r²SCAN predicts that orthorhombic Ag1 Au1 Ba1 Zn2 (Imm2) has a conventional cell volume (10 atoms) of 229.8 Å³.
GGA-PBEsol gives orthorhombic ordered Al0.25Ga0.75As0.25Sb0.75 (Pmm2) a conventional cell volume of 216.5 Å³ and a number of atoms in the cell of 8.
GGA-PBEsol gives monoclinic Fe1 O5 Ti1 V1 (Cm) a conventional cell volume of 351.3 Å³, a number of atoms in the cell of 32 and a volume per atom of 10.98 Å³.
optB86b-vdW predicts that orthorhombic Pt1 Zr1 (Cmcm) has a conventional cell volume (8 atoms) of 152.1 Å³.
r²SCAN+U gives triclinic Cr3 K2 O8 Sb1 (P-1) a conventional cell volume of 197.1 Å³, a number of atoms in the cell of 14 and a volume per atom of 14.08 Å³.
vdW-DF3-opt2 gives orthorhombic Cs2 Hg3 S4 (Ibam) a conventional cell volume of 1050 Å³ and a number of atoms in the cell of 36.
r²SCAN predicts that Ca3N2 (C2/m) has a conventional cell volume of 513.6 Å³ and a number of atoms in the cell of 30.
PET-OMat (a learned potential that was trained on PBE), at its own relaxed structure and not DFT's predicts that cubic barium fluoride (Fm-3m) has a conventional cell volume of 247.8 Å³ and a number of formula units Z of 4.
r²SCAN predicts that triclinic Ir1 Nb1 O48 Sr6 Ti4 V12 (P1) has a conventional cell volume (72 atoms) of 1035 Å³.
HSE gives monoclinic Li5 Ni5 O12 Sn2 (C2) a conventional cell volume of 445.0 Å³ and a number of formula units Z of 2.
SOGGA predicts that cubic antiperovskite Ba3SnO has a conventional cell volume of 154.8 Å³ and a number of atoms in the cell of 5.
GGA-PBE gives CuPt-ordered InGaSb2 a conventional cell volume (hexagonal axes) of 399.3 Å³, a number of formula units Z of 3 and a volume per atom of 33.27 Å³.